Calculated properties

According to r²SCAN, rosiaite-type PbSb2O6 (remark: without LO-TO splitting) has a highest zone-center phonon of 659 cm-1.
According to HSE06, Sr on Hf's site next to Zr on Hf's site in monoclinic HfO2 (P21/c) has a transition level above valence band (0/-1) of 0.83 eV, a transition level below conduction band (0/-1) of 4.86 eV, a transition level above valence band (-1/-2) of 1.09 eV and a transition level below conduction band (-1/-2) of 4.60 eV.
According to r²SCAN, CaTiTeO6 (P312) has a formation energy of -2.4 eV/atom.
According to r²SCAN, tetragonal VCr3Pt12 (P4/mmm, #123) has a formation energy of -0.4 eV/atom.
At the r²SCAN level, monoclinic TlGeF5 (C2/c, #15) shows an electron density of states mass of 1.0 m_e, an effective density of conduction states at 300 K of 2.5e+19 per cm³, a distance to the next conduction band of 0.80 eV, a hole mass of 4.0 m_e, a hole density of states mass of 8.7 m_e and an effective density of valence states at 300 K of 6.4e+20 per cm³.
At the r²SCAN level, Li5ReN4 (Pmmn) shows a hole mass (along b) of 1.5 m_e, a hole mass (along a) of 1.9 m_e and a hole mass (along c) of 5.6 m_e.
At the PBEsol level, tetragonal Sc2MoO6 (I-42m, #121) (same cell size and shape as Lu2MoO6) shows a bulk modulus of 90 GPa.
At the r²SCAN level, P substituting for O (next to 1 Cu and 2 W) in CuGaW2O8 (C2/c) (1 in 32) shows a net spin moment of the cell of 1 μB and a largest spin moment on one atom of 0.325 μB.
At the r²SCAN level, a europium atom occupying a strontium lattice site (Eu_{Sr}) (next to 16 In) in orthorhombic Sr2AuIn7 (Cmm2, #35) (1 of 6 replaced) shows a density of states within about 0.4 eV of the Fermi level of 0.361 states/eV per atom, a spin polarisation near the Fermi level of 21.57 %, a net spin moment of the cell of 6.968 μB and a largest spin moment on one atom of 7.009 μB.
According to HSE06, triclinic Cs3Rb2VF9 (P-1, #2) has a calculated least direct gap of 3.41 eV.
According to r2SCAN with HSE06 band edges, a molybdenum atom occupying a vanadium lattice site (Mo_{V}) in orthorhombic Ca2VO4Cl (Pbcm, #57) has a transition level above valence band (+1/0) of 3.58 eV, a transition level below conduction band (+1/0) of 1.35 eV, a transition level above valence band (0/-1) of 4.70 eV and a transition level below conduction band (0/-1) of 0.24 eV.
According to r2SCAN+D3(BJ), 1T-TaSe2 has a lowest optical phonon at the zone centre (negative if imaginary) of 154.5 cm⁻¹.
At the r²SCAN level, the (0001) surface plane of hexagonal LaAuIn (P-62m, #189) (Au2In3 termination above La3Au and, on the other side, La3Au termination above Au2In3) shows a mean surface energy of 1.18 J/m² and a mean tensile surface stress averaged over directions of 0.8 N/m.
According to r²SCAN, orthorhombic K2LaCdF8 (Pmmm, #47) has a mean Bader basin volume (K) of 18.6 Å³, a mean Bader basin volume (La) of 18.5 Å³, a mean Bader basin volume (Cd) of 13.6 Å³ and a mean Bader basin volume (F) of 15.2 Å³.
According to r2SCAN+rVV10, a-Sn0.79W0.13Ga0.08O2.09 (remark: a learned potential made the glass) has a density of 6.400 g/cm³, a Young's modulus of 105.478 GPa, a mean coordination of the cations of 5.644, a mean bond length of 2.028 Å and a formation energy of -1.816 eV/atom.
According to r²SCAN, Ba2NiZn6 (P-3m1) has a states at the Fermi level per eV per atom of its element (Ba 5d) of 0.99, a states at the Fermi level per eV per atom of its element (Ni 3d) of 0.43 and a states at the Fermi level per eV per atom of its element (Zn 3d) of 0.007.